When rhombohedral AuRhS2 in R-3m is calculated with SevenNet-l3i5 (machine-learned potential), the unit cell volume (hexagonal axes, Z = 3) is 235.7 Å³.

We ran PET-MAD-S 1.6 (machine-learned potential) on tetragonal lithium nitride hydride in I4_1/a and found that its unit cell volume (24 atoms) is 230.4 Å³ and its volume per atom is 9.599 Å³.

We ran MACE-MPA-0 (machine-learned potential) on anhydrite (calcium sulfate) and found that its cell volume V (Z = 4) is 316.5 Å³.

When trigonal Sn2SSeTe2 in P3m1 is calculated with r2SCAN+D3(BJ), the conventional cell volume (6 atoms) is 168.1 Å³.

We ran vdW-DF-C09 on LiSrN in P42/mmc and found that its unit-cell volume is 107.3 Å³, its number of atoms in the cell is 6 and its volume per atom is 17.88 Å³.

We ran DFT (r2SCAN) on cubic IrCo3 in Pm-3m (remark: doubtful) and found that its unit-cell volume (4 atoms) is 48.27 Å³.

We ran DFT (PBEsol) on RbAuCl4 in P21/c and found that its conventional cell volume (24 atoms) is 719.5 Å³.

We ran DFT (r2SCAN) on monoclinic Li2Nb3O3 in Cm and found that its unit cell volume is 1885 Å³, its number of atoms in the cell is 160 and its volume per atom is 11.78 Å³.

We ran DFT (r2SCAN) on triclinic V6Si2AsSe6 in P1 and found that its unit cell volume (15 atoms) is 287.7 Å³ and its volume per atom is 19.18 Å³.

When monoclinic BaSr3Zr4O12 in Pm is calculated with rigid-ion Morse (force field) (remark: doubtful), the unit cell volume is 285.6 Å³, the number of formula units Z is 1 and the volume per atom is 14.28 Å³.

When Ba2BiSbO6 in C2/m is calculated with DFT (r2SCAN), the conventional cell volume (Z = 2) is 314.4 Å³.

We ran DFT (r2SCAN) on rhombohedral Sc4PtZn2Ga in R-3m and found that its unit cell volume (hexagonal axes) is 436.6 Å³, its number of atoms in the cell is 24 and its volume per atom is 18.19 Å³.

When trigonal Hf2SSe3 in P3m1 is calculated with MACE-MPA-0+D3(BJ) (machine-learned potential), the volume of the unit cell is 140.0 Å³ and the number of formula units Z is 1.

We ran BLYP on tetragonal Pb2SnTiO6 in P4/mmm and found that its cell volume V (10 atoms) is 137.3 Å³.

We ran PET-OMat-S (machine-learned potential) on tetragonal Ba3CaMg2 in P4/mmm and found that its cell volume V is 275.2 Å³ and its number of formula units Z is 1.

We ran r2SCAN+D3(BJ) on monoclinic ZrSSe in P2_1/m and found that its conventional cell volume (6 atoms) is 145.7 Å³.